Crystal	Space group	Case	experiment	Theory	Remark	Computed lowest direct bandgap [eV]
InAl4As3Sb2	Imm2	-	-	DFT-LDA	-	0.700
CuNaS	P4/nmm, no. 129	-	-	HSE	-	1.611
In3Zn3Co3Zr2Hf	Imm2, no. 44	(001) plane strained biaxially by +1.5%	-	HSE	doubtful: the gap is so narrow that the bands may be crossed or inverted	0.386
MgPb3S2Se2	R-3m	-	-	HSE	-	1.081
IrAsF6	R-3, no. 148	-	-	BLYP	-	1.497
MgIn2SnO6	R3	+0.5% uniaxial strain along [1-100]	-	SCAN0	-	4.555
Sn2Pb2S3Te	P-1, no. 2	-	-	HISS	-	0.479
MgCd3Hg2Te6	P3m1	+3.6% uniaxial strain along [1-100], other dimensions held	-	TPSSh	-	0.674
2H-silicon carbide	P63mc, no. 186	(11-20) plane strained biaxially by -0.75%	unstrained SiC (3C, F-43m): smallest direct gap 6.0 eV (298 K)	r2SCAN+rVV10	-	4.404
C14H4Te12	P-1, no. 2	-	-	rVV10	-	0.409
Sc2LuLa3O9	P3m1, no. 156	-	-	B3PW91	-	4.767
GeF4	I-43m	at 2 GPa	-	PBEsol+D3	-	5.231